{"formula": "Ga7AlO12", "sg": "P-1", "case": "interstitial Al, in the growth that favours it most", "xc": "r2SCAN with HSE06 band edges", "remark": "further charges may be stable", "defect formation energy of the +3 charge state for EF at the valence band edge [eV]": -5.58}
{"formula": "PmAg2Cd", "sg": "Fm-3m", "xc": "r2SCAN", "remark": "4f moments left out", "net magnetization [μB per atom]": 0.00}
{"formula": "BaBiAuTe3", "sg": "P21/m", "xc": "r2SCAN+rVV10", "linear pressure coefficient of Eg [meV/GPa]": 66.4, "computed change in band gap per unit volumetric strain [eV]": -2.25, "computed direct-gap volume deformation potential aV [eV]": -2.82, "bulk modulus −V(∂P/∂V) [GPa]": 33.9}
{"formula": "Sc5Zr4", "sg": "I4/mmm", "xc": "r2SCAN", "principal EFG component Vzz at the Zr site [×10²¹ V/m²]": 1.04, "EFG asymmetry parameter η at the Zr site": 0.45, "magnitude of CQ(Zr) [MHz]": 4.42, "highest ν_NQR(Zr) [MHz]": 1.28}
{"formula": "Li2Ba4Cd3As6", "sg": "Cmcm", "xc": "r2SCAN+rVV10", "net magnetization [μB per atom]": 0.00}
{"formula": "KGdGeS4", "sg": "P21", "case": "at 300 K", "xc": "r2SCAN+rVV10", "median speed of heat-carrying phonons along the lowest-κ direction [km s⁻¹]": 1.1, "median phonon lifetime (heat-carrying modes, minimum-κ direction) [ps]": 12}
{"formula": "NaAlS2", "sg": "I-4m2", "xc": "PET-MAD-S 1.6 (machine-learned potential)", "softest optical mode frequency at q = 0 (negative if unstable) [cm^-1]": 88.41}
{"formula": "M-fergusonite LuNbO4", "case": "O self-interstitial (O_i)", "xc": "r2SCAN with HSE06 band edges", "0–0 transition energy for electron capture starting from charge state -1 [eV]": 2.48, "Franck–Condon shift for electron capture at charge -1 [eV]": 1.06, "avg. phonon energy (e⁻ capture at q = -1) [meV]": 60, "Huang–Rhys factor (lower bound) for electron capture in the -1 charge state": 17.8, "classical NMP barrier (e⁻ capture, initial charge state -1) [eV]": 0.48, "emission maximum assuming radiative electron capture by a center of charge -1 [eV]": 1.42}
{"formula": "CaGeF6", "sg": "R-3", "xc": "r2SCAN", "mean force-constant self-term for Ca [N/m]": 147, "mean force-constant self-term for Ge [N/m]": 615, "mean force-constant self-term for F [N/m]": 156}
{"formula": "CrAgGe2", "sg": "P1", "xc": "r2SCAN", "E_form [eV/atom]": 0.14}
{"formula": "Li3Nb6O11", "sg": "P-3m1", "xc": "r2SCAN", "bulk modulus B0 [GPa]": 124}
{"formula": "Ga4PAsSb2", "sg": "Pmm2", "case": "+1.5% uniaxial strain along [010], other dimensions held", "xc": "HSE06", "softest optical mode frequency at q = 0 (negative if unstable) [cm^-1]": 60.93}